KCaF3 in Cmcm; HSE06 hybrid DFT; calculated least direct gap 9.02 eV [experiment: KCaF3 (Pnma): band gap = 10.86 eV]